HSE06+D3 gives C₁₀H₉IN₂O (P1̄) a calculated smallest direct gap of 3.990 eV.
HSE predicts that ZnFeF₄ (Cmmm) has a sizes of the largest moments within atomic spheres (Fe) of 3.48 μB.
GGA-PBEsol gives Ag₂InF₅ (Cmcm) (+1% isotropic strain within the (010) plane) a volume of 17 Å³/atom.
r2SCAN+U gives Ac₂ScMoO₆ (P2₁/c) an energy above hull of 0.0 meV/atom, a density of 8.19 g/cm³ and a formation energy with spin-orbit coupling of -3.428 eV/atom.
r²SCAN gives SnRuSe (P2₁/c) a mean Bader basin volume (Sn) of 21.5 Å³, a mean Bader basin volume (Ru) of 17.8 Å³ and a mean Bader basin volume (Se) of 21.6 Å³.
r2SCAN+U gives the (201) surface plane of Ca₄Mn₂O₇ (Cmce) (top layer CaO, then 2 O, Ca, Mn and O) a moment within spheres of topmost atoms (Mn) of 3.11 μB.
HSE predicts that ZnGaAlSe₄ (I4̄) has an electronic permittivity of 6.01, a refractive index of 2.45, a birefringence of 0.006, a reflectance below the gap of 0.177 and an electronic polarisability of 25.3 Å³ per formula unit.
r2SCAN+U gives Mg₉V₁₀O₂₄ (P1̄) an elastic constant (C44) of 58.0 GPa, an elastic constant (C55) of 53.3 GPa, an elastic constant (C66) of 83.6 GPa, an elastic constant (C14) of 15.8 GPa, an elastic constant (C15) of 0.3 GPa and an elastic constant (C16) of 1.6 GPa.
r2SCAN with HSE06 band edges predicts that the RhGa/boron arsenide (110) metal-semiconductor junction (remark: this method failed its lab check) has an electron barrier of 1.34 eV and a hole barrier of 0.42 eV.
r²SCAN gives Ba₃Sc₂O₆ (I4/mmm) a volume of 17 Å³/atom.
HSE predicts that K₃Y₃HfSe₈ (R3̄m) has a calculated band gap of 2.4 eV.
PET-MAD-S 1.6 (machine-learned potential) gives MgZr₂O₅ (Cmcm) a volume of 13 Å³/atom.
r²SCAN gives Ta₃NbC (C2/m) a mean Bader basin volume (Ta) of 16.5 Å³, a mean Bader basin volume (Nb) of 17.8 Å³ and a mean Bader basin volume (C) of 10.8 Å³.
HSE gives BaCu(SeO3)2 (C2/c) a sizes of the largest moments within atomic spheres (Cu) of 0.73 μB.
r2SCAN+rVV10 predicts that LaCuSiTeS₃ (P1̄) (non-spin-polarized) has a volume of 24 Å³/atom.
r²SCAN gives Y₆InP₂S₃ (C2/m) an absorption of a small sphere in water (400 to 700 nm) of 21 μm²/μm³ and an absorption of a small sphere in water (700 to 1350 nm) of 11 μm²/μm³.
r²SCAN gives CdAlGaS₂Te₂ (C2) a formation energy of -0.7 eV/atom.
r²SCAN predicts that NaZn(CO3)(OH) (Pc) has a mean Bader charge (Na) of 0.90 e, a mean Bader charge (Zn) of 1.36 e, a mean Bader charge (H) of 0.62 e, a mean Bader charge (C) of 2.36 e and a mean Bader charge (O) of -1.31 e.
r²SCAN predicts that La₃Ru₂B₂N₃ (I4/mmm) has a states at the Fermi level per eV per atom of its element (La 5d) of 0.18, a states at the Fermi level per eV per atom of its element (La 4f) of 0.025, a states at the Fermi level per eV per atom of its element (Ru 4d) of 1.01, a states at the Fermi level per eV per atom of its element (B 2p) of 0.18 and a states at the Fermi level per eV per atom of its element (N 2p) of 0.054.
r²SCAN predicts that LaMoN3 (R3c) has a field gradient Vzz (La) of 5.13 ×10²¹ V/m², a field gradient's asymmetry (La) of 0.00, a quadrupole coupling size (La) of 25.5 MHz, a highest NQR line (La) of 5.47 MHz, a field gradient Vzz (Mo) of 6.78 ×10²¹ V/m² and a field gradient's asymmetry (Mo) of 0.00.
r²SCAN predicts that LaNiGeN (P4/nmm) has a shear modulus of 67 GPa.
r²SCAN gives La₂YRh₄As₃ (P4̄m2) a states at the Fermi level of 0.53 per eV per atom.
r²SCAN predicts that Ca₅Mg₂Ga₂ (Cmce) has a quadrupole coupling size (Ga) of 31.9 MHz and a highest NQR line (Ga) of 16.1 MHz.
PET-MAD-S 1.6 (machine-learned potential) predicts that BaPAs (P21/m) has a formation energy of -0.9 eV/atom.
HSE06 with spin-orbit coupling gives Cs₂Pb₃Po(CO₃)₂F₂ (R3m) a band gap with spin-orbit coupling in HSE06 of 1.14 eV, a spin splitting at the valence edge in HSE06 of 877 meV, a spin splitting at the conduction edge in HSE06 of 942 meV, a valley splitting of the valence edge in HSE06 of 877 meV and an excess of the least direct gap over the band gap with spin-orbit coupling in HSE06 of 0.10 eV.
r²SCAN predicts that Ba₂Pd₄AgSb₃ (P4̄m2) has a density of 8.13 g/cm³.
r²SCAN gives Ba2CaWN4 (Fddd) (at 300 K) a frequency below which heat is carried in 100 nm grains (90%) of 375 cm-1.
HSE predicts that MgHgO₂ (R3̄m) has an electronic permittivity of 4.52, a refractive index of 2.13, a birefringence of 0.234, a reflectance below the gap of 0.130 and an electronic polarisability of 6.87 Å³ per formula unit.
r²SCAN gives GdAg₂Si₂ (I4/mmm) a mean Bader charge (Gd) of 1.61 e, a mean Bader charge (Ag) of -0.36 e and a mean Bader charge (Si) of -0.44 e.
r²SCAN gives ScPdB₄ (Pbam) an interband ε2 (0.5 eV) of 72, an interband ε2 (0.75 eV) of 36, an interband ε2 (1 eV) of 27, an interband ε2 (1.25 eV) of 18, an interband ε2 (1.5 eV) of 14 and an interband ε2 (2 eV) of 13.
r²SCAN gives YZn₂Ga₂ (I4/mmm) a lowest optical phonon at the zone centre (negative if imaginary) of 76.71 cm⁻¹.
PET-MAD-S 1.6+D3(BJ) (machine-learned potential) gives BaZnOSe (Cmcm) a shear modulus (Hill average) of 39.71 GPa, a Young's modulus (Hill average) of 97.88 GPa, a Poisson's ratio (Hill average) of 0.233, a longitudinal speed of sound in a polycrystal of 4.340 km/s, a transverse speed of sound in a polycrystal of 2.562 km/s and an elastic Debye temperature of 309.1 K.